Computed values

NbCrB2 in Amm2
functional: r²SCAN
average QTAIM atomic volume of Nb: 11.9 Å^3
average QTAIM atomic volume of Cr: 9.9 Å^3
average QTAIM atomic volume of B: 8.8 Å^3